First-principles data

Formula; Space group; System; expt.; Method; Remark; Result
Ba5CaTe6; C2/m; -; -; r²SCAN+rVV10; -; cV(298 K) 0.197 J g⁻¹ K⁻¹
skutterudite CoAs3; Im-3; -; band gap = 0.18 eV (skutterudite, polycrystal, hot-pressed, resistivity); HSE06; -; calculated electronic band gap 0.6 eV
Al4Ba2Si3Zn; P-4m2; -; -; r2SCAN; metallic, and in good metals electrons carry most of the heat; "K/μ 1.53; longitudinal acoustic velocity 5.28 km s⁻¹; S-wave velocity VS 3.12 km s⁻¹; average speed of sound 3.46 km s⁻¹; θ_Debye 369 K; minimal lattice thermal conductivity (k_min) 0.82 W/(m·K)"
Al3Ca2Cu; P6_3/mmc; -; -; r2SCAN; -; "TCR at 300 K 0.38 % per K; electrical resistivity at 77 K 2.5 micro-ohm cm; lowest 8 nm nanowire resistivity among the three axes at 300 K 37 micro-ohm cm; current-weighted MFP at 300 K 11 nm; Drude relaxation time at 300 K 17 fs; electron thermal conductivity ke at 300 K (WF law) 33 W/(m·K)"
Ag12Al5Ca2; R-3m; -; -; r2SCAN; -; ΔHf -0.2 eV/atom
Mg2Au in contact with germanium(100); -; -; -; r²SCAN with HSE06 band edges; this method failed its lab check; "barrier height ΦBn 0.53 eV; barrier height ΦBp 0.12 eV"
CSi2Sn3; Imm2; -; -; SG4; doubtful: it relaxed to a cell whose proportions differ from the given one's by over 8%; calculated electronic band gap 0.0 eV
CdZn3Te4; P-4m2; -; -; r²SCAN+D4; -; ΔHf -0.5 eV/atom
P21/c XeF4(10-2) on I41/a SrMoO4(001); -; -; -; r²SCAN+rVV10 with HSE06 band edges; -; "VBO (film − the substrate) -0.83 eV; CBO (film − the substrate) -1.37 eV"
Ba6S4Sb; Cmcm; -; -; r²SCAN+rVV10; -; DOS(EF) 0.16 per eV per atom
Mn5Si; C2/m; -; -; r2SCAN; -; "mean Bader atomic volume of manganese 12.0 Å3; mean Bader atomic volume of silicon 15.2 Å3"
GaKSb4; Pnma; -; -; r²SCAN, on the structure from r²SCAN; -; high-frequency dielectric constant calculated with r2SCAN 11.47
Ni(UO2)2(AsO4)2·12H2O; P-1; -; -; r²SCAN+U+rVV10; -; "magnitude of CQ(As) 6.02 MHz; maximum arsenic nuclear quadrupole resonance (NQR) frequency 3.10 MHz"
KTaO3; Pm-3m; -1.5% biaxial strain in the (110) plane; -; r2SCAN; -; lowest Γ-point phonon frequency excluding acoustic modes (imaginary reported as negative) 34.95 cm⁻¹
KTP-type O5PRbTi; -; native O interstitial; -; r²SCAN with HSE06 band edges; -; "charge-state transition level (3+/2+) referenced to the VBM 0.31 eV; charge-state transition level (3+/2+) under the CBM 4.47 eV; charge-state transition level (2+/+) under the CBM 3.70 eV; charge-state transition level (+/0) referenced to the VBM 1.64 eV; charge-state transition level (+/0) under the CBM 3.15 eV"
NaCaBiF6; P3; wavelength: 355, thickness: 2000, diameter: 80, bias: 5, gap: HSE06, bands: semilocal, hole mobility: 0.5; -; HSE06, with r²SCAN's spin-orbit correction; with an input set by hand; calculated photodiode band gap 5.37 eV